Computed values

TiBrI2 (Ama2, no. 40) / HSE06+D3(BJ) (remark: doubtful) / computed band-gap energy 0.78 eV
Gd6WO12 (R-3, no. 148) / HSE06 hybrid DFT / computed band-gap energy 4.40 eV
Cs4KCuO2S (P4/mmm, no. 123) / HSE06 hybrid DFT / computed band-gap energy 2.18 eV
BaCuTiSe3 (Cmcm) / r2SCAN meta-GGA / computed band-gap energy 0.31 eV